According to self-consistent phonons (a learned potential corrected by r²SCAN, on DFT's structure as the potential relaxed it when warm), the strontium scandium oxide Sr$_3$Sc$_2$O$_6$ (I4/mmm) has a temperature from which it is stable by SCPH in a potential corrected to r2SCAN of 200 K, an anharmonicity σ, without zero-point motion, at 300 K by SCPH in a potential corrected to r2SCAN of 0.24, a static frequency of the softest mode that doubles the cell at 300 K by SCPH in a potential corrected to r2SCAN of 27 cm⁻¹, a static frequency of the lowest optical mode at Γ at 300 K by SCPH in a potential corrected to r2SCAN of 76 cm⁻¹, a lowest static frequency in the superlattice at 300 K by SCPH in a potential corrected to r2SCAN of 27 cm⁻¹ and a vibrational entropy at 300 K by SCPH in a potential corrected to r2SCAN of 265 J/(mol K).
At the self-consistent phonons (a learned potential corrected by r²SCAN, on DFT's structure as the potential relaxed it when warm) level, Ba$_3$ZnON$_2$ (P4/mmm) shows a temperature from which it is stable by SCPH in a potential corrected to r2SCAN of 0.0 K, an anharmonicity σ, without zero-point motion, at 600 K by SCPH in a potential corrected to r2SCAN of 0.37, a static frequency of the softest mode that doubles the cell at 600 K by SCPH in a potential corrected to r2SCAN of 26 cm⁻¹, a static frequency of the lowest optical mode at Γ at 600 K by SCPH in a potential corrected to r2SCAN of 60 cm⁻¹, a lowest static frequency in the superlattice at 600 K by SCPH in a potential corrected to r2SCAN of 26 cm⁻¹ and a vibrational entropy at 600 K by SCPH in a potential corrected to r2SCAN of 352.1 J/(mol K).
According to self-consistent phonons (a learned potential corrected by r²SCAN+rVV10, on DFT's structure as the potential relaxed it when warm), InGeTe$_3$ (P-31m) has a temperature from which it is stable by SCPH in a potential corrected to r2SCAN of 0.0 K, an anharmonicity σ, without zero-point motion, at 300 K by SCPH in a potential corrected to r2SCAN of 0.24, a static frequency of the softest mode that doubles the cell at 300 K by SCPH in a potential corrected to r2SCAN of 16 cm⁻¹, a static frequency of the lowest optical mode at Γ at 300 K by SCPH in a potential corrected to r2SCAN of 33 cm⁻¹, a lowest static frequency in the superlattice at 300 K by SCPH in a potential corrected to r2SCAN of 16 cm⁻¹ and a vibrational entropy at 300 K by SCPH in a potential corrected to r2SCAN of 221.5 J/(mol K).
According to self-consistent phonons (a learned potential corrected by r²SCAN, on DFT's structure as the potential relaxed it when warm), AgGaO2 (Pna21) has a temperature from which it is stable by SCPH in a potential corrected to r2SCAN of 0.0 K, an anharmonicity σ, without zero-point motion, at 300 K by SCPH in a potential corrected to r2SCAN of 0.24, a static frequency of the softest mode that doubles the cell at 300 K by SCPH in a potential corrected to r2SCAN of 31 cm⁻¹, a static frequency of the lowest optical mode at Γ at 300 K by SCPH in a potential corrected to r2SCAN of 41 cm⁻¹, a lowest static frequency in the superlattice at 300 K by SCPH in a potential corrected to r2SCAN of 31 cm⁻¹ and a vibrational entropy at 300 K by SCPH in a potential corrected to r2SCAN of 109.6 J/(mol K).